Simulation summary

compound, space group, theory, result
Ti3C2As, "P63/mmc, No. 194", PET-OMat-S (machine-learned potential), unit cell volume (12 atoms) 147.4 Å³
strontium plumbate, "R-3c, No. 167", PBEsol, unit cell volume (hexagonal axes) 443.0 Å³; number of atoms in the cell 30
TaAgGa2, "P4/mmm, No. 123", PBEsol, unit cell volume 63.22 Å³; number of formula units Z 1; volume per atom 15.80 Å³
Ir2BeGa, "Fm-3m, No. 225", r²SCAN, unit cell volume 198.7 Å³; number of atoms in the cell 16
MgCd2ZnO4, R3m, HSE06, unit cell volume (hexagonal axes) 336.4 Å³; number of atoms in the cell 24
Fe6CoPd5, "Immm, No. 71", EAM (force field), unit cell volume 314.1 Å³; number of formula units Z 2
Be2Cd3S4Te, "I-4m2, No. 119", PET-OMAD-S (machine-learned potential), unit cell volume (Z = 2) 429.5 Å³; volume per atom 21.48 Å³
BiSbSe3, "R3m, No. 160", PET-OMat-S+D3(BJ) (machine-learned potential), "unit cell volume (hexagonal axes, Z = 3) 410.5 Å³; volume per atom 27.37 Å³"
Re3SSe4Te, "Cm, No. 8", PBE+D3(BJ), unit cell volume (Z = 2) 358.9 Å³
Zr2SiN3, "P-3m1, No. 164", rev-vdW-DF2, unit cell volume 63.93 Å³; number of formula units Z 1
C20H16Br4InS8Se8, "P-1, No. 2", r2SCAN+D3(BJ), unit cell volume 1829 Å³; number of atoms in the cell 114
HfTi3SiC2, Cmcm, vdW-DF3-opt2, unit cell volume (Z = 4) 371.7 Å³; volume per atom 13.28 Å³